Calculated properties

Ag6MgF8 in R-3; r²SCAN with spin–orbit coupling; hole-band spin splitting: 0.00 meV; α (VB spin splitting): 0.00 eV Å; SOC-induced conduction-band spin splitting: 0.00 meV; conduction-band spin-splitting coefficient α: 0.00 eV Å
Rb3Ge2Br7 in P2_1/c; r²SCAN with spin–orbit coupling; hole-band spin splitting: 0.00 meV; α (VB spin splitting): 0.00 eV Å; SOC-induced conduction-band spin splitting: 0.00 meV; conduction-band spin-splitting coefficient α: 0.00 eV Å
La(SH)3 in P6_3/m; r²SCAN with spin–orbit coupling; hole-band spin splitting: 0.00 meV; α (VB spin splitting): 0.00 eV Å; SOC-induced conduction-band spin splitting: 0.00 meV; conduction-band spin-splitting coefficient α: 0.00 eV Å
BaInF5 in Immm; r²SCAN with spin–orbit coupling; hole-band spin splitting: 0.00 meV; α (VB spin splitting): 0.00 eV Å; SOC-induced conduction-band spin splitting: 0.00 meV; conduction-band spin-splitting coefficient α: 0.00 eV Å
Sr2NAt in R-3m; r²SCAN with spin–orbit coupling; hole-band spin splitting: 0.00 meV; α (VB spin splitting): 0.00 eV Å; SOC-induced conduction-band spin splitting: 0.00 meV; conduction-band spin-splitting coefficient α: 0.00 eV Å
C16H38I2N4O2 in P-1; r²SCAN with spin–orbit coupling; hole-band spin splitting: 0.00 meV; α (VB spin splitting): 0.00 eV Å; SOC-induced conduction-band spin splitting: 0.00 meV; conduction-band spin-splitting coefficient α: 0.00 eV Å
TlIrBr6 in C2/m; r²SCAN with spin–orbit coupling; hole-band spin splitting: 0.00 meV; α (VB spin splitting): 0.00 eV Å; SOC-induced conduction-band spin splitting: 0.00 meV; conduction-band spin-splitting coefficient α: 0.00 eV Å
Li4Ge5O12 in P-1; r²SCAN with spin–orbit coupling; hole-band spin splitting: 0.00 meV; α (VB spin splitting): 0.00 eV Å; SOC-induced conduction-band spin splitting: 0.00 meV; conduction-band spin-splitting coefficient α: 0.00 eV Å
LaWO4F in C2/m; r²SCAN with spin–orbit coupling; hole-band spin splitting: 0.00 meV; α (VB spin splitting): 0.00 eV Å; SOC-induced conduction-band spin splitting: 0.00 meV; conduction-band spin-splitting coefficient α: 0.00 eV Å
SrMgGe in Pnma; r²SCAN with spin–orbit coupling; hole-band spin splitting: 0.00 meV; α (VB spin splitting): 0.00 eV Å; SOC-induced conduction-band spin splitting: 0.00 meV; conduction-band spin-splitting coefficient α: 0.00 eV Å
Li2ZrI6 in R-3; r²SCAN with spin–orbit coupling; hole-band spin splitting: 0.00 meV; α (VB spin splitting): 0.00 eV Å; SOC-induced conduction-band spin splitting: 0.00 meV; conduction-band spin-splitting coefficient α: 0.00 eV Å
Cd2(SO4)(OH)2 in C2/c; r²SCAN with spin–orbit coupling; hole-band spin splitting: 0.00 meV; α (VB spin splitting): 0.00 eV Å; SOC-induced conduction-band spin splitting: 0.00 meV; conduction-band spin-splitting coefficient α: 0.00 eV Å